Calculated properties

Crystal & Space group & System & Theory & Remark & Average outward displacement of the defect's nearest neighbors [Å] & Greatest distance moved by any host atom [Å] \\
\hline
ordered Sn$_{0.125}$Ge$_{0.75}$Si$_{0.125}$ & Cm, monoclinic & neutral Si vacancy defect (Vac$_{\mathrm{Si}}$), calculated in a cell of 32 atoms & r2SCAN & - & -0.223 & 0.340 \\
Ag$_{5}$F$_{3}$Br$_{2}$ & C2/m, monoclinic & neutral Ag vacancy defect (Vac$_{\mathrm{Ag}}$) (10-fold site), calculated in a cell of 30 atoms & r2SCAN & - & -0.031 & 0.268 \\
TiHf$_{2}$NbO$_{8}$ & Cmmm, orthorhombic & neutral O vacancy defect (Vac$_{\mathrm{O}}$) (next to 2 Hf and 1 Nb), calculated in a cell of 24 atoms & r2SCAN & doubtful: the cell's symmetry or starting geometry may have kept it from a lower structure & -0.069 & 0.169 \\
CaAu$_{2}$GaAl & P4/nmm, tetragonal & neutral Ga vacancy defect (Vac$_{\mathrm{Ga}}$), calculated in a cell of 30 atoms & r2SCAN & - & -0.123 & 0.174 \\
MgSc$_{3}$N & P1, triclinic & neutral Sc vacancy defect (Vac$_{\mathrm{Sc}}$) (site 2 of 6), calculated in a cell of 30 atoms & r2SCAN & - & 0.160 & 0.185 \\
NaAuS & P6$_{3}$/mmc, hexagonal & neutral S vacancy defect (Vac$_{\mathrm{S}}$), calculated in a cell of 24 atoms & r2SCAN & doubtful: the cell's symmetry or starting geometry may have kept it from a lower structure & -0.831 & 0.831 \\
La12Y3In & P4/mmm & neutral La vacancy (site 4 of 5), 32-atom cell & r2SCAN & - & -0.100 & 0.734 \\
MgPb$_{2}$S$_{3}$ & Immm, orthorhombic & neutral Pb vacancy defect (Vac$_{\mathrm{Pb}}$), calculated in a cell of 30 atoms & r2SCAN & - & 0.087 & 0.328 \\
Hf$_{2}$TaPt$_{9}$ & P4/mmm, tetragonal & neutral Hf vacancy defect (Vac$_{\mathrm{Hf}}$), calculated in a cell of 24 atoms & r2SCAN & - & -0.020 & 0.152 \\
LaCoC & P4$_{2}$/mmc, tetragonal & neutral C vacancy defect (Vac$_{\mathrm{C}}$), calculated in a cell of 24 atoms & r2SCAN & - & 0.003 & 0.034 \\
Cd2P2O7 & P-1 & neutral O vacancy (site 5 of 7), 44-atom cell & r2SCAN & - & -0.163 & 0.175 \\
Sc$_{3}$TlB & Pm$\bar{3}$m, cubic & neutral Tl antisite on the Sc site (Tl$_{\mathrm{Sc}}$), calculated in a cell of 35 atoms & r2SCAN & - & 0.025 & 0.165 \\